Simulation summary

r²SCAN predicts that hcp Y (P63/mmc) has a ρλ figure of merit for c-axis transport of 6.391 10⁻¹⁶ Ω m².
PBEsol gives TaSiC2 (P-6m2, #187) a ρλ figure of merit for c-axis transport of 8.367 10⁻¹⁶ Ω m².
PBEsol predicts that CaPt5 (P6/mmm, #191) has a ρλ figure of merit for c-axis transport of 8.611 10⁻¹⁶ Ω m².
r²SCAN gives TaNb2CN2 (P-6m2, #187) a ρλ figure of merit for c-axis transport of 74.44 10⁻¹⁶ Ω m², a Poisson's ratio (Hill) of 0.238, a longitudinal wave velocity of the polycrystalline aggregate of 7.587 km/s, an aggregate shear-wave velocity V_S of 4.447 km/s and a Debye temperature (elastic) of 659.3 K.
r²SCAN gives TiNbB (P3m1, #156) (constrained to the TiNbC lattice) a ρλ figure of merit for c-axis transport of 32.27 10⁻¹⁶ Ω m².
PBEsol predicts that CaPd2P2 (I4/mmm, #139) has a ρλ figure of merit for c-axis transport of 9.375 10⁻¹⁶ Ω m².
PBEsol gives B1 ScAs (biaxial ε_∥ = -2%, (001) plane) a ρλ figure of merit for c-axis transport of 36.65 10⁻¹⁶ Ω m², a strain energy of 12.61 meV per atom and an average in-plane stress (tensile positive) of -5.349 GPa.
r²SCAN predicts that rock-salt ZrC (Fm-3m) (+3% biaxial strain in the (001) plane) has a ρλ figure of merit for c-axis transport of 34.25 10⁻¹⁶ Ω m², a strain energy of 35.09 meV per atom and an average in-plane stress (tensile positive) of 13.38 GPa.
PBE predicts that hcp Zn (biaxial ε_∥ = +1.2%, (0001) plane) has a ρλ figure of merit for c-axis transport of 6.863 10⁻¹⁶ Ω m².
PBE+D4 gives fcc Ca (+2% equibiaxial strain in (111), other strain components zero) a ρλ figure of merit for c-axis transport of 12.39 10⁻¹⁶ Ω m².
PBEsol gives AlB2-type TiB2 a ρλ figure of merit for c-axis transport of 27.98 10⁻¹⁶ Ω m².
PBE predicts that hcp Mg (P63/mmc) (+1% biaxial strain in the (0001) plane) has a ρλ figure of merit for c-axis transport of 8.964 10⁻¹⁶ Ω m², a strain energy of 1.009 meV per atom and an average in-plane stress (tensile positive) of 0.722 GPa.
AM05 predicts that AlB2 (P6/mmm, #191) has a ρλ figure of merit for c-axis transport of 6.773 10⁻¹⁶ Ω m².
PBEsol gives LiMg2P2 (I4/mmm) a ρλ figure of merit for c-axis transport of 17.45 10⁻¹⁶ Ω m².
PBE predicts that AgGa (P-6m2) has a ρλ figure of merit for c-axis transport of 10.34 10⁻¹⁶ Ω m².
PBE gives δ-WC (at 7.5 GPa) a ρλ figure of merit for c-axis transport of 27.77 10⁻¹⁶ Ω m².
r²SCAN gives Ta2WCN2 (P-6m2) a ρλ figure of merit for c-axis transport of 204.1 10⁻¹⁶ Ω m².